First-principles data

[r²SCAN] pyrite-type ZnSe2 (space group Pa-3): main Raman peak position = 271 cm-1, percentage of the total Raman spectral area in the strongest line = 54, scattering efficiency of the strongest Raman line = 12000 ×10⁻⁹ per cm per sr, combined scattering efficiency of all Raman-active modes = 22000 ×10⁻⁹ per cm per sr, mean ε_∞ = 10.22
[r²SCAN] rhombohedral SrCa2WO6 (space group R3, no. 146): main Raman peak position = 783 cm-1, percentage of the total Raman spectral area in the strongest line = 30, scattering efficiency of the strongest Raman line = 160 ×10⁻⁹ per cm per sr, combined scattering efficiency of all Raman-active modes = 510 ×10⁻⁹ per cm per sr, mean ε_∞ = 3.78